With r2SCAN+U, we obtain for a neutral v$_{\mathrm{Y}}$ center in trigonal YCrTeO$_6$ in P$\bar{3}$1c, #163 (Y-rich limit) a change in total magnetic moment of 1 μ_B.
Calculations on trigonal Y$_3$ScAl$_8$ in P3m1, #156 with DFT-r2SCAN yield a mean imaginary dielectric constant ε₂ due to interband transitions at wavelengths of 800 to 2500 nm of 36.
Calculations on monoclinic Pd$_2$B in C2/m, #12 with DFT-PBEsol yield an electronic density of states near the Fermi level (within about 0.2 eV) of 0.356 states/eV per atom, a free-carrier plasma energy averaged over all directions of 5.488 eV and a direction-averaged ρλ of 10.49 10⁻¹⁶ Ω m².
Calculations on Ba3SrCd2Sb4 in Cm with DFT-PBEsol yield a computed bandgap of 0.49 eV.
Calculations on Lu2Mo3O12 in Pbcn with DFT-r2SCAN yield an EFG V$_{zz}$ (Lu) of 3.30 ×10²¹ V/m², an asymmetry parameter η of the Lu EFG tensor of 0.30, a modulus of the lutetium nuclear quadrupole coupling e²Qq/h of 278 MHz and a highest Lu NQR frequency of 59.1 MHz.
Calculations on monoclinic GaAlN$_2$ in Cm, #8 (-0.8% (001) biaxial strain) with DFT-PBEsol yield a volume of 10.8 Å3/atom.
With r2SCAN+U, we obtain for rhombohedral Bi$_2$NiAlO$_6$ in R3, #146 a ΔE to next VB (same spin) of 0.02 eV.
With DFT-r2SCAN, we obtain for rhombohedral Sr$_3$Mg$_2$Al$_7$ in R$\bar{3}$m, #166 a hyperbolic spectral bandwidth Δ(ħω) of 0.00 eV and a mean imaginary dielectric constant ε₂ due to interband transitions at wavelengths of 800 to 2500 nm of 43.
Calculations on ScAl2V8(BO3)11 in R32 with DFT-HSE06 yield a computed bandgap of 2.99 eV.
Calculations on tetragonal Pd$_{20}$AgAu$_3$ in I4/mmm, #139 ([110] axis strained uniaxially by +0.8%) with DFT-HSE06 (remark: doubtful: the differences between the cells may be largely numerical noise or rounding) yield an electronic density of states near the Fermi level (within about 0.4 eV) of 0.973 states/eV per atom.
With r2SCAN+U+rVV10, we obtain for orthorhombic CrF$_5$ in Pbcm, #57 a rate of change of the top mode's frequency with pressure of 3.8 cm-1/GPa, a mode gamma of the highest-energy phonon of 0.07, a minimum mode Grüneisen parameter for frequencies at or above 50 cm-1 of -0.03 and a volumetric elastic modulus of 17 GPa.
Calculations on trigonal TiTa$_2$W$_3$ in P$\bar{3}$m1, #164 with WC yield an electronic density of states near the Fermi level (within about 0.2 eV) of 1.060 states/eV per atom.